Calculated properties

| crystal | space group | functional | magnetic moment per atom [μB per atom] |
|---|---|---|---|
| KLa2NbO6 | C2/m | HSE06 | 0.00 |
| Pu2BrF4 | R-3m | r2SCAN+U | 1.57 |
| CrAl4 | I4/m | r²SCAN | 0.00 |
| Na3Cr(BO3)(PO4) | P21/m | r2SCAN+U | 0.00 |